DFT results

face-centered cubic Pt was studied in PBE, where its unit cell volume (4 atoms) equals 62.58 Å³ and its volume per atom equals 15.65 Å³.

Within PET-OMAD-S+D3(BJ) (machine-learned potential), Hf2Zr2S7Se (space group Cm) is found to have a volume of the conventional unit cell of 495.8 Å³, a number of formula units Z of 2 and a volume per atom of 20.66 Å³.

Within r²SCANh, BC4N (space group P3m1) is found to have a cell volume V of 68.52 Å³, a number of atoms in the cell of 12 and a volume per atom of 5.710 Å³.

Sc5ZrRh4 (space group P4/mmm) was studied in PET-OMat-S (machine-learned potential), where its volume of the conventional unit cell (Z = 1) equals 182.1 Å³.

Within r2SCAN, MnPdHg (space group I4mm) is found to have a volume of the unit cell of 100.7 Å³, a number of atoms in the cell of 6 and a volume per atom of 16.79 Å³.

Within r2SCAN, La3Sb2As (space group P-3m1) is found to have a cell volume V (Z = 1) of 200.4 Å³ and a volume per atom of 33.40 Å³.

WCoSi (space group Amm2) was studied in PBE, where its unit-cell volume (Z = 8) equals 296.6 Å³ and its volume per atom equals 12.36 Å³.

Within r2SCAN, YCdAsO (space group P4/nmm) is found to have a unit cell volume (Z = 2) of 152.1 Å³ and a volume per atom of 19.01 Å³.

Within r²SCAN+U+rVV10, MgCrC2O6 (space group P-1) is found to have a unit cell volume of 448.0 Å³ and a number of atoms in the cell of 40.

Within PET-OMat-S (machine-learned potential), β-AgGaO2 is found to have a cell volume V (16 atoms) of 227.5 Å³.

Within r2SCAN, BaPb (space group Cmcm) is found to have a unit cell volume of 334.0 Å³ and a number of atoms in the cell of 8.

Within PBEsol, CsRbCd8P4Bi2 (space group C2/m) is found to have a volume of the conventional unit cell of 890.0 Å³ and a number of atoms in the cell of 32.

Mg3HgZnS5 (space group R3m) was studied in HSE06, where its unit-cell volume (hexagonal axes) equals 681.8 Å³ and its number of formula units Z equals 3.

Within r²SCAN+U+rVV10, FeI2 (space group C2/m) is found to have a unit cell volume (Z = 2) of 194.0 Å³.

In2AlGaS4 (space group C2) was studied in PET-OMat-S (machine-learned potential), where its cell volume (16 atoms) equals 421.2 Å³.

HfMoO4 (space group P4/mmm) was studied in MACE-MPA-0 (machine-learned potential) (remark: not the ground state), where its unit cell volume equals 65.39 Å³, its number of atoms in the cell equals 6 and its volume per atom equals 10.90 Å³.

Ce2Ni12P7 (space group P-6) was studied in r2SCAN, where its cell volume V (Z = 1) equals 262.3 Å³.

Mg8Ir2Zn (space group C2/m) was studied in r2SCAN, where its volume of the unit cell equals 399.1 Å³ and its number of formula units Z equals 2.

Within PET-OMat-S (machine-learned potential), HfTiN2 (space group C2) is found to have a conventional cell volume of 258.2 Å³ and a number of formula units Z of 6.

La2NiAlO6 (space group P4/mmm) was studied in PET-OMat-S (machine-learned potential), where its conventional cell volume (10 atoms) equals 113.1 Å³.

AsCu3 (space group Pm-3m) was studied in MACE-MPA-0 (machine-learned potential), where its unit cell volume (Z = 1) equals 53.14 Å³ and its volume per atom equals 13.28 Å³.

Within HISS, CaLaCu2Ge4 (space group Amm2) is found to have a unit-cell volume of 314.0 Å³ and a number of atoms in the cell of 16.

NbPtAg4 (space group F-43m) was studied in r²SCAN-L, where its conventional cell volume (24 atoms) equals 420.1 Å³.

MgLaSn (space group P4/nmm) was studied in r2SCAN, where its volume of the conventional unit cell equals 170.9 Å³, its number of atoms in the cell equals 6 and its volume per atom equals 28.49 Å³.

cubic BaZrO3 (space group Pm-3m) was studied in AM05, where its cell volume V equals 73.64 Å³ and its number of atoms in the cell equals 5.

Within PBEsol, K2AcLaTe4 (space group P2/m) is found to have a unit cell volume (Z = 1) of 310.8 Å³.

HfFeRuAl (space group F-43m) was studied in r2SCAN, where its cell volume equals 235.8 Å³ and its number of formula units Z equals 4.

Within HSE06, Ba3Mo2O9 (space group R-3c) is found to have a volume of the unit cell (hexagonal axes) of 1245 Å³ and a number of formula units Z of 6.

Bi2Ge3S3Te3 (space group R3m) was studied in rVV10, where its cell volume V (hexagonal axes, 33 atoms) equals 927.9 Å³.

Within MS2, LaNi12B6 (space group Cmc21) is found to have a cell volume V (Z = 4) of 765.3 Å³.

ScCrTcRu (space group F-43m) was studied in r2SCAN, where its volume of the conventional unit cell (Z = 4) equals 231.7 Å³ and its volume per atom equals 14.48 Å³.

MgZn2Se3 (space group P-3m1) was studied in r2SCAN, where its cell volume (12 atoms) equals 232.2 Å³.